Simulation summary

## TiInF5 [Immm, orthorhombic]
r²SCAN+U results
unit-cell volume: 268.7 Å³
number of formula units Z: 2

## ZnCd2Hg3S3Te3 [Cm]
PET-OMat-S (machine-learned potential) results
cell volume V (24 atoms): 729.3 Å³
volume per atom: 30.39 Å³